First-principles data

With optB86b-vdW, we obtain for B2NP (P-4m2) (at 4 GPa) a lowest optical-branch frequency at the BZ center (negative for an imaginary mode) of 409.1 cm-1.
With PET-MAD-S 1.6 (machine-learned potential), we obtain for SnSi6C (P3m1) (at 10 GPa) a lowest optical-branch frequency at the BZ center (negative for an imaginary mode) of 53.56 cm-1.
With r²SCAN, we obtain for GaSb4P2As3 (I-4m2) a lowest optical-branch frequency at the BZ center (negative for an imaginary mode) of -37.83 cm-1.
Calculations on LiK2Cs3Sb2 (R-3m) with GGA-PBEsol yield a lowest optical-branch frequency at the BZ center (negative for an imaginary mode) of 33.01 cm-1.
With GGA-PBEsol, we obtain for Pt2Hf3 (P-3m1) a lowest optical-branch frequency at the BZ center (negative for an imaginary mode) of 66.27 cm-1.
With PBEsol+D3(BJ), we obtain for CdI2-type silicon disulfide (+1% axial strain along [11-20] at fixed cross-section) a lowest optical-branch frequency at the BZ center (negative for an imaginary mode) of 249.4 cm-1.
With r²SCAN, we obtain for Ag4CaP2 (Cmmm) a lowest optical-branch frequency at the BZ center (negative for an imaginary mode) of 71.66 cm-1.
Calculations on Ti12AlSi5C6 (P-62m) with PET-OMAD-S (machine-learned potential) yield a lowest optical-branch frequency at the BZ center (negative for an imaginary mode) of 116.4 cm-1.
Calculations on calcium bismuthide (Ca3Bi2) (R-3) with GGA-PBEsol yield a lowest optical-branch frequency at the BZ center (negative for an imaginary mode) of 53.04 cm-1.
With GGA-PBEsol, we obtain for BiCu2LiS4 (I-42m) (+1.5% biaxial strain in (001), no Poisson relaxation) a lowest optical-branch frequency at the BZ center (negative for an imaginary mode) of 69.37 cm-1.
Calculations on scandium iodide (ScI3) (R-3) (+3% equibiaxial strain in (0001)) with rVV10 yield a lowest optical-branch frequency at the BZ center (negative for an imaginary mode) of 41.68 cm-1.
Calculations on MnFeNiGa (F-43m) (at 5 GPa) with r²SCAN yield a lowest optical-branch frequency at the BZ center (negative for an imaginary mode) of 229.2 cm-1.
Calculations on Y3InO (Pm-3m) with BEEF-vdW yield a lowest optical-branch frequency at the BZ center (negative for an imaginary mode) of 110.7 cm-1.
Calculations on Hg2Mg2Se3Te (R3m) (+2% equibiaxial strain in (11-20)) with MACE-MPA-0 (machine-learned potential) yield a lowest optical-branch frequency at the BZ center (negative for an imaginary mode) of 21.18 cm-1.
Calculations on MnFe5Pt6 (Cmmm) with GGA-PBEsol (remark: not the ground state) yield a lowest optical-branch frequency at the BZ center (negative for an imaginary mode) of 76.89 cm-1.
With GGA-PBEsol, we obtain for Mg2ScNbO6 (R3) a lowest optical-branch frequency at the BZ center (negative for an imaginary mode) of 206.3 cm-1, a mean electronic dielectric constant ε∞ of 4.577, a mean long-wavelength refractive index of 2.139 and a signed birefringence (nε − nω) of -0.041.